{"formula": "AmMnSbO6", "sg": "P-31c, no. 163", "xc": "r2SCAN+U shifted to the HSE06 gap", "calculated energy difference ΔE (absorption onset minus band gap) [eV]": 0.11, "direct absorption onset at α = 10 μm⁻¹ [eV]": 2.49, "α_dir(589 nm) [per μm]": 0.00, "ideal solar cell efficiency for a 0.5 μm thick absorber with direct absorption only [%]": 13.5}